Computed values

## RhAg₆Cl₁₂ (space group No. 148)
r2SCAN+rVV10 results
nearest neighbours (Rh–Cl): 2.33 Å
nearest neighbours (Ag–Cl): 2.47 Å

## ZrFr₂Te₃O₁₂ (space group No. 166)
r²SCAN results
nearest neighbours (Te–O): 1.87 Å
nearest neighbours (Zr–O): 2.08 Å
nearest neighbours (Fr–O): 3.21 Å

## RbIF₆ (space group No. 148)
r²SCAN results
nearest neighbours (I–F): 2.00 Å
nearest neighbours (Rb–F): 2.97 Å

## PbFe2F8 (space group I-42m)
r2SCAN+U results
nearest neighbours (Fe–F): 1.87 Å
nearest neighbours (Pb–F): 2.37 Å

## HfAgNaTe₃ (space group No. 11)
r2SCAN+rVV10 results
nearest neighbours (Ag–Te): 2.74 Å
nearest neighbours (Hf–Te): 2.83 Å
nearest neighbours (Na–Te): 3.26 Å

## La4Ir2Se (space group R-3m)
r2SCAN+rVV10 results
nearest neighbours (La–Ir): 2.83 Å
nearest neighbours (La–Se): 3.15 Å

## ZnTa₃ (space group No. 123)
r²SCAN results
nearest neighbours (Ta–Zn): 2.80 Å
nearest neighbours (Ta–Ta): 2.82 Å

## AuIrZr₂ (space group No. 38)
r²SCAN results
nearest neighbours (Zr–Ir): 2.69 Å
nearest neighbours (Zr–Au): 2.83 Å